Calculated properties

compound & symmetry & functional & remark & result \\
\hline
NaLu(SeO₄)₂ & C2/m & r²SCAN & - & cell volume 358.3 Å³; number of formula units Z 2 \\
CuVF4 & P21/c & r²SCAN+U & - & volume of the unit cell 165.7 Å³; number of atoms in the cell 12 \\
wurtzite beryllium oxide & - & BEEF-vdW & - & volume of the conventional unit cell (Z = 2) 28.44 Å³; volume per atom 7.110 Å³ \\
YHO2 & P21/m & MACE-MPA-0 (machine-learned potential) & - & unit-cell volume (Z = 2) 90.86 Å³; volume per atom 11.36 Å³ \\
RbCdAuSe₂ & Cmme & r²SCAN+rVV10 & - & unit-cell volume (Z = 4) 570.8 Å³; volume per atom 28.54 Å³ \\
Bi₂FeAlO₆ & C2/m & SevenNet-0 (machine-learned potential) & - & volume of the conventional unit cell 240.4 Å³; number of atoms in the cell 20 \\
Zr₅NbN₅H₂ & P6₃mc & r²SCAN & - & cell volume (26 atoms) 290.9 Å³; volume per atom 11.19 Å³ \\
Ga2SiS & I-42d & LDA & - & unit cell volume 332.2 Å³; number of atoms in the cell 16; volume per atom 20.76 Å³ \\
Sc2SnN3 & Immm & PBEsol & - & unit-cell volume 144.8 Å³; number of atoms in the cell 12; volume per atom 12.06 Å³ \\
SnZnSe₂ & I4/mcm & PET-OMAD-S (machine-learned potential) & doubtful & unit-cell volume 331.9 Å³; number of formula units Z 4 \\
CsInSe₃ & Cc & PET-OMAD-S (machine-learned potential) & - & volume of the unit cell 694.1 Å³; number of atoms in the cell 20; volume per atom 34.70 Å³ \\
LiNbO₃ (lithium niobate) & P2₁/c & PET-OMat-S (machine-learned potential) & - & conventional cell volume 503.2 Å³; number of formula units Z 8 \\
Zn₂SeO & P-4m2 & MACE-MPA-0 (machine-learned potential) & - & unit cell volume 136.8 Å³; number of formula units Z 2; volume per atom 17.10 Å³ \\
Lu₂Sc₂InGa₂N₇ & Imm2 & PBEsol & - & unit cell volume 321.6 Å³; number of formula units Z 2 \\
YAlO3 & Imma & r²SCAN & - & unit cell volume (20 atoms) 202.2 Å³; volume per atom 10.11 Å³ \\
KNa₃Te₂ & P-4m2 & PET-OMat-S (machine-learned potential) & - & cell volume 218.5 Å³; number of formula units Z 1; volume per atom 36.42 Å³ \\